DFT results

## intermetallic Au3Cu5 (Cmmm), Ag_Cu center (site 1 of 3), 1 in every 20 substituted
hybrid DFT (HSE06) results
electronic DOS in a window of about ±0.4 eV centered on the Fermi energy: 0.214 states/eV per atom

## Ir5NiSe8 (iridium nickel selenide) (F-43m)
MACE-MPA-0 (machine-learned potential) results
lowest ω_opt(Γ) (< 0 if imaginary): 70.36 cm-1

## MgSn2O5 (Cmcm), interstitial H
DD-RSH-CAM results
ε(+/0) − Ev: 5.18 eV
Ec − ε(+/0): 0.05 eV

## bcc W(110) with a Ra(110) overlayer, fit 2
r2SCAN+rVV10 results
work of separation: 1.71 J/m2
shortest distance across the interface: 3.12 Å
work function difference (Ra minus W): -2.61 eV

## Hg2Zn3Te5 (mercury zinc telluride) (R3m)
PET-MAD-S 1.6 (machine-learned potential) results
remark: without LO-TO splitting
maximum zone-center phonon frequency (no LO-TO splitting): 193 cm-1

## monoclinic lithium metavanadate
DFT (r2SCAN) results
average Bader charge of Li: 0.92 e
average Bader charge of V: 2.27 e
average Bader charge of O: -1.06 e

## intermetallic RhCoNiAl (I-4m2), V_Rh^{0} center, simulation box of 32 atoms
r2SCAN+rVV10 results
electronic DOS in a window of about ±0.4 eV centered on the Fermi energy: 0.700 states/eV per atom
degree of spin polarisation around EF: -52.37 %
total magnetic moment per cell: 20.74 μ_B
largest atomic spin magnetic moment: 1.905 μ_B

## Sr3MoO6 (strontium molybdenum oxide) (P21/c), (10-1)-oriented surface, outermost layer O, subsurface O, O and Sr, from the bulk band edges
hybrid DFT (HSE06) results
surface ionization energy: 6.61 eV

## delafossite LaCuO2, holes
r2SCAN+SOC results
thermoelectric power at 600 K and a carrier density of 1e+18 cm⁻³: 900 μV K⁻¹
thermoelectric power at 600 K and a carrier density of 1e+19 cm⁻³: 702 μV K⁻¹
thermoelectric power at 600 K and a carrier density of 1e+20 cm⁻³: 504 μV K⁻¹
thermoelectric power at 600 K and a carrier density of 1e+21 cm⁻³: 307 μV K⁻¹

## Ca2Pt2Ga (Immm), on the lattice of Ca2Pt2Sn
DFT (r2SCAN) results
electronic DOS in a window of about ±0.2 eV centered on the Fermi energy: 0.442 states/eV per atom
unscreened plasma energy averaged over polarisation directions: 4.718 eV
ρ × λ (directional average): 15.28 10⁻¹⁶ Ω m²

## Rb3AcTa2O8 (rubidium actinium tantalum oxide) (P-3m1)
DFT (r2SCAN) results
electron DOS mass mde: 0.50 m_e
CB effective density of states at 300 K: 8.8e+18 cm^-3
energy offset of the second conduction band from the first: 0.73 eV
hole effective mass: 8.2 m_e
effective hole mass for density of states calculations: 13 m_e
effective density of states for holes at T = 300 K: 1.2e+21 cm^-3

## zinc tin arsenide (ZnSnAs2) (P-4m2), lattice fixed to that of ZnSnP2
HSEsol results
computed Eg^dir: 0.929 eV
expt.: unstrained ZnSnAs2 (chalcopyrite, I-42d): band gap = 0.73 eV (at Γ)

## K3PtO2 (potassium platinum oxide) (Pnnm)
hybrid DFT (HSE06) results
computed bandgap energy: 1.76 eV

## Mg5Rh6Ge (magnesium rhodium germanide) (Immm)
DFT (r2SCAN) results
optical reflectivity R at 450 nm: 50 %
optical reflectivity R at 550 nm: 51 %
optical reflectivity R at 633 nm: 57 %
optical reflectivity R at 650 nm: 56 %

## I-42d AgAlSe2(101) on P-1 Nb2Se9(001)
r2SCAN+rVV10 with HSE06 band edges results
VBO (AgAlSe2 relative to Nb2Se9): -0.263 eV
CBO (AgAlSe2 relative to Nb2Se9): 0.561 eV

## Ba2YbCu4O8 (barium ytterbium copper oxide) (Cmmm)
DFT (r2SCAN) results
number of electrons in occupied 3d states per Cu atom: 9.2
occupied Cu 3d band centre relative to EF: -2.85 eV
number of electrons in occupied 2p states per O atom: 5.1
occupied O 2p band centre relative to EF: -3.20 eV

## BeZn3S4 (beryllium zinc sulfide) (P-43m), +1.6% uniaxial deformation along [001], cell otherwise fixed
DFT (r2SCAN) results
lowest ω_opt(Γ) (< 0 if imaginary): 97.55 cm-1
ε∞ (isotropic average): 5.307
isotropically averaged refractive index n(λ → ∞): 2.304
extraordinary minus ordinary refractive index: 0.012

## AlTa3(PO4)6 (R3)
DFT (r2SCAN) results
ω_max: 1335 cm-1
highest zone-center longitudinal optical phonon frequency: 1335 cm-1
first moment of the normalized phonon density of states: 515 cm-1
Debye temperature θD from the average phonon frequency: 989 K
largest gap in the phonon spectrum: 269 cm-1
phonon zero-point energy EZP: 95.9 meV/atom

## CaVOS2 (C2/m)
DFT (r2SCAN) results
intraband plasma frequency: 1.17 eV
maximum plasma frequency: 1.50 eV
figure of merit ρλ along the optimal transport axis: 71.7 ×10⁻¹⁶ Ω m²

## Ac2CdRuO6 (actinium cadmium ruthenium oxide) (P21/c)
DFT (r2SCAN) results
m(Ru): 1.16 μ_B

## intermetallic Zr2Cu2Au (P4/mbm)
DFT (r2SCAN) results
Bader volume averaged over Zr sites: 14.2 Å³
Bader volume averaged over Cu sites: 16.2 Å³
Bader volume averaged over Au sites: 24.6 Å³

## MgBeTe2 (Pmn21), holes
HSE06+SOC results
peak τ-scaled power factor σS²/τ at 300 K under the constraint abs(S) ≥ 100 μV K⁻¹: 3.9 ×10¹⁰ W/(m K² s)

## Ti4CSb (C2/c)
DFT (r2SCAN) results
optical dielectric constant (real part, 633 nm): 3.3
imaginary part of the dielectric function at 633 nm: 18

## MnGa2Br8 (manganese gallium bromide) (C2/m)
r2SCAN+U+rVV10 results
number of electrons in occupied 3d states per Mn atom: 5.2
mean energy of the filled manganese 3d states measured from the valence band edge: -3.16 eV
number of electrons in occupied 4s states per Ga atom: 1.0
mean energy of the filled gallium 4s states measured from the valence band edge: -7.31 eV
number of electrons in occupied 4p states per Ga atom: 1.6
number of electrons in occupied 4p states per Br atom: 5.3

## TiGeMoO6 (P-31c)
r2SCAN+U results
magnetic moment: 0.00 Bohr magnetons per atom

## Sb2P4O13 (C2/c)
r2SCAN+rVV10 results
energy cost of exfoliation per unit area (ΔE_exf): 30.0 meV Å⁻²
per-atom exfoliation energy: 63 meV/atom
E_exf (unrelaxed layer): 36.0 meV Å⁻²

## intermetallic FePt3Ga (C2/c)
DFT (r2SCAN) results
magnetic moment: 0.78 Bohr magnetons per atom

## intermetallic Tm2NiSn6 (Cmmm), (151)-oriented surface, treated as non-magnetic
r2SCAN+rVV10 results
E_surf: 1.09 J/m2

## Mg2Si(111) with a Cu2CdSiSe4(010) overlayer
r2SCAN+rVV10 results
work of separation: 0.70 J/m2
shortest distance across the interface: 2.19 Å
potential step due to the interface dipole: 0.77 eV

## RbCl2F (P4/mmm), +0.5% uniaxial strain along [100]
vdW-DF-C09 results
lowest ω_opt(Γ) (< 0 if imaginary): 56.36 cm-1

## In5AlAs4Sb2 (P1), Se substituting for Sb (next to 1 Al and 3 In), 1 in 4
optPBE-vdW results
remark: doubtful: it includes the strain energy of another functional's geometry
ΔE_sub: -0.56 eV

## CaTa2O(P4O13)(P2O7) (C2/m), Cl_O center, Wyckoff position 4i (0.28, 0, 0.46), at the chemical potential limit that most favours the defect
r2SCAN with HSE06 band edges results
remark: further charges may be stable
formation energy ΔEf with the Fermi level at the center of the bandgap: -0.88 eV